Computed values

We ran PET-OMAD-S (machine-learned potential) on HfSnSe4 (No. 74) and found that its unit cell volume (24 atoms) is 614.9 Å³.